Simulation summary

| Compound | Functional | Equilibrium interfacial distance d0 [Å] |
|---|---|---|
| Ni(001) on Si3N4(10−10) (α-silicon nitride structure) | r2SCAN+rVV10 | 1.61 |
| Rh(001) on ZrO2(210) (polar orthorhombic hafnia structure) | r2SCAN+rVV10 | 1.64 |
| Tl (0001)/antifluorite-type Na2O (110) stack | r2SCAN+rVV10 | 2.68 |
| Ni (111)/spinel-type ZnAl2O4 (001) stack | r2SCAN+rVV10 | 1.58 |
| Pb (001)/rock salt-type CaO (001) stack | r2SCAN+rVV10 | 2.98 |
| CuPd (110)/TiO2 (001) (brookite type) stack | r2SCAN+rVV10 | 1.83 |
| Cr (110)/rock salt-type LiF (001) stack | r2SCAN+rVV10 | 2.49 |
| Cr (110)/TiO2-terminated cubic perovskite-type SrTiO3 (001) stack | r2SCAN+rVV10 | 1.47 |